Computed values

[GGA-PBEsol] tetragonal Al5NiTi [P4/mmm]: electronic density of states near the Fermi level (within about 0.4 eV) = 0.485 states/eV per atom
[BEEF-vdW] trigonal Bi2PtNi [P-3m1]: electronic density of states near the Fermi level (within about 0.4 eV) = 0.560 states/eV per atom
[r²SCAN] tetragonal Al4NiIr3Y2 [P-4m2], neutral native Ni interstitial (Ni_i), 30-site supercell: electronic density of states near the Fermi level (within about 0.4 eV) = 0.500 states/eV per atom
[LDA] monoclinic SnCo2Y2 [P2/m]: electronic density of states near the Fermi level (within about 0.4 eV) = 0.953 states/eV per atom, spin polarisation in the vicinity of the Fermi level = -16.79 %, maximum site-projected spin moment = 0.761 Bohr magnetons
[r²SCAN] tetragonal BiAg3Se4 [I-42m]: electronic density of states near the Fermi level (within about 0.4 eV) = 0.549 states/eV per atom
[HSE06] W3Mo5 [Pmm2], Cr substituting for Mo (site 4 of 5), 20% Cr: electronic density of states near the Fermi level (within about 0.4 eV) = 0.396 states/eV per atom
[HSE06] cubic CuCo4Se8 [F-43m], (111) in-plane biaxial strain of +1%: electronic density of states near the Fermi level (within about 0.4 eV) = 0.311 states/eV per atom
[GGA-PBEsol] monoclinic CuAl [P21/m]: electronic density of states near the Fermi level (within about 0.4 eV) = 0.267 states/eV per atom, direction-averaged Drude plasma frequency = 8.256 eV, bulk resistivity × MFP, directional mean = 8.652 10⁻¹⁶ Ω m²
[r2SCAN+SOC] orthorhombic In2Zr3HfMg2 [Fmmm]: electronic density of states near the Fermi level (within about 0.4 eV) = 0.771 states/eV per atom
[r2SCAN+rVV10] rhombohedral Sn2FeMgO6 [R3], neutral Sn-on-Fe antisite (Sn_Fe), 40-site supercell: electronic density of states near the Fermi level (within about 0.4 eV) = 0.044 states/eV per atom, spin polarisation in the vicinity of the Fermi level = -90.41 %, total magnetization of the cell = 12 Bohr magnetons, maximum site-projected spin moment = 3.509 Bohr magnetons
[vdW-DF-cx] hexagonal VMoNb2S8 [P-6m2], Br-for-S substitution (Br_S) (site 2 of 4), 1 in every 24 substituted: electronic density of states near the Fermi level (within about 0.4 eV) = 0.563 states/eV per atom, spin polarisation in the vicinity of the Fermi level = -4.72 %, total magnetization of the cell = 2.158 Bohr magnetons, maximum site-projected spin moment = 0.745 Bohr magnetons
[mBEEF] HfZrTaNbSn2 [C2]: electronic density of states near the Fermi level (within about 0.4 eV) = 0.558 states/eV per atom
[AM05] CoPd2RuGe8 [C2]: electronic density of states near the Fermi level (within about 0.4 eV) = 0.359 states/eV per atom
[HSE06] orthorhombic Ga2InNAs2 [Imm2]: electronic density of states near the Fermi level (within about 0.4 eV) = 0.046 states/eV per atom
[r²SCAN] CdCu2O3 [P2/m]: electronic density of states near the Fermi level (within about 0.4 eV) = 0.299 states/eV per atom
[HSE06] FeCo5Te6 [R-3]: electronic density of states near the Fermi level (within about 0.4 eV) = 0.381 states/eV per atom
[MS-PBEl] orthorhombic Ag6Ti2HfMg3 [Cmmm], +2% [100] uniaxial strain, lateral dimensions fixed: electronic density of states near the Fermi level (within about 0.4 eV) = 0.591 states/eV per atom, spin polarisation in the vicinity of the Fermi level = 15.83 %, maximum site-projected spin moment = 0.991 Bohr magnetons
[r²SCAN] trigonal Nb6C5N [P-31m]: electronic density of states near the Fermi level (within about 0.4 eV) = 0.403 states/eV per atom
[GGA-PBEsol] monoclinic PdCoB2 [P21/c], +2% [010] uniaxial strain: electronic density of states near the Fermi level (within about 0.4 eV) = 0.486 states/eV per atom, strain energy Es = 2.365 meV per atom, uniaxial stress (+ tensile, − compressive) = 4.170 GPa
[GGA-PBEsol] tetragonal Al2CuPd [P4/mmm], neutral Cu vacancy (V_Cu), 32-site supercell: electronic density of states near the Fermi level (within about 0.4 eV) = 0.221 states/eV per atom
[TM] Ti6NbAl5 [P2/m], +3% shear strain between [100] and [010]: electronic density of states near the Fermi level (within about 0.4 eV) = 0.827 states/eV per atom
[r2SCAN+SOC] tetragonal Hg19Cs5 [I4/m], Au-for-Hg substitution (Au_Hg) (4-fold site), 1 in every 19 substituted: electronic density of states near the Fermi level (within about 0.4 eV) = 0.372 states/eV per atom
[GGA-PBEsol] V2RhPt [Cmmm]: electronic density of states near the Fermi level (within about 0.4 eV) = 0.886 states/eV per atom
[WC] monoclinic Ga2Al2N2PAs [Pm]: electronic density of states near the Fermi level (within about 0.4 eV) = 0.094 states/eV per atom
[HSE06] ScFeGe [P4/nmm], Pt substituting for Fe, 1 in 8: electronic density of states near the Fermi level (within about 0.4 eV) = 0.354 states/eV per atom, spin polarisation in the vicinity of the Fermi level = -38.44 %, total magnetization of the cell = 20.17 Bohr magnetons, maximum site-projected spin moment = 3.038 Bohr magnetons
[GGA-PBEsol] hexagonal Pt3Sc3Mg2 [P63/mcm], Ir-for-Pt substitution (Ir_Pt), 1 in every 12 substituted: electronic density of states near the Fermi level (within about 0.4 eV) = 0.689 states/eV per atom
[LDA] rhombohedral NiPtCoSi3 [R3m], neutral Si vacancy (V_Si) (next to 1 Co, 3 Ni, 3 Pt and 3 Si), 24-site supercell: electronic density of states near the Fermi level (within about 0.4 eV) = 0.511 states/eV per atom
[BEEF-vdW] L12 PtFe3, vanadium-for-Pt substitution, 1 in every 8 substituted (remark: doubtful): electronic density of states near the Fermi level (within about 0.4 eV) = 1.101 states/eV per atom, spin polarisation in the vicinity of the Fermi level = -58.65 %, total magnetization of the cell = 63.52 Bohr magnetons, maximum site-projected spin moment = 2.719 Bohr magnetons
[r²SCAN] tetragonal Al2InY [P4/mmm]: electronic density of states near the Fermi level (within about 0.4 eV) = 0.337 states/eV per atom
[r2SCAN+D3(BJ)] HfTi4Te10 [P-3m1]: electronic density of states near the Fermi level (within about 0.4 eV) = 0.442 states/eV per atom
[r2SCAN+D3(BJ)-ATM] Sc5Ga2Si [Fmmm], neutral Sc vacancy (11-fold site), 32-atom cell: electronic density of states near the Fermi level (within about 0.4 eV) = 0.845 states/eV per atom
[HISS] orthorhombic Sn2AuLi2 [Fddd], Pt-for-Au substitution (Pt_Au), 1 in every 6 substituted: electronic density of states near the Fermi level (within about 0.4 eV) = 0.234 states/eV per atom